First-principles data

Calculations on monoclinic C$_8$H$_8$Cl$_2$CuN$_4$O$_8$ [C2/c] with r2SCAN+rVV10 yield a B$_0$ of 30 GPa.